DFT results

Formula & Space group & Theory & Result \\
\hline
K2HgTiSe4 & I-42m & r2SCAN meta-GGA & unit-cell volume (16 atoms) 444.3 Å³; volume per atom 27.77 Å³ \\
Cd₆SnS₃Te₄ & Imm2, #44 & DFT (PBEsol) & unit cell volume (28 atoms) 706.2 Å³; volume per atom 25.22 Å³ \\
AlAuTe₂ & Cm, #8 & DFT (PBE) & unit-cell volume (8 atoms) 260.4 Å³ \\
CrVB₄ & Pmmm, #47 & r2SCAN meta-GGA & unit cell volume (6 atoms) 46.74 Å³; volume per atom 7.790 Å³ \\
FeTaAs & Pnma, #62 & r2SCAN meta-GGA & unit-cell volume (12 atoms) 167.2 Å³; volume per atom 13.93 Å³ \\
ScK₃Cl₆ & Fm3̄m, #225 & r2SCAN meta-GGA & unit cell volume 1252 Å³; number of atoms in the cell 40 \\
HfFeNS₂ & C2/m, #12 & r2SCAN+rVV10 & unit cell volume 1002 Å³; number of atoms in the cell 60 \\
alpha-Al₄SiC₄ & - & PET-OMat-S+D3(BJ) (machine-learned potential) & unit cell volume (Z = 2) 200.0 Å³; volume per atom 11.11 Å³ \\
HfLa₂O₅ & C2/c, #15 & r2SCAN meta-GGA & unit cell volume (Z = 4) 487.0 Å³ \\
Fe₆CaGe₆ & Immm, #71 & r2SCAN meta-GGA & volume of the conventional unit cell (26 atoms) 370.2 Å³; volume per atom 14.24 Å³ \\
Sc₂YLaO₆ & R32, #155 & SevenNet-l3i5+D3(BJ) (machine-learned potential) & unit cell volume (hexagonal axes, 30 atoms) 387.8 Å³ \\
CdMoTeO6 & P-421m & DFT (PBEsol) & unit-cell volume (18 atoms) 249.5 Å³ \\
ZnCdTe₂ & Amm2, #38 & r2SCAN+D3(BJ) & cell volume V 217.0 Å³; number of formula units Z 2 \\
TaGe₃₈Sb₇I₈ & R3, #146 & HSEsol & unit cell volume (hexagonal axes) 3799 Å³; number of atoms in the cell 162 \\
MoSeS & P6₃mc, #186 & HSE06+D3 & volume of the unit cell (6 atoms) 106.0 Å³; volume per atom 17.66 Å³ \\
rock-salt PbSe & Fm3̄m, #225 & DFT-LDA & unit-cell volume (8 atoms) 219.8 Å³ \\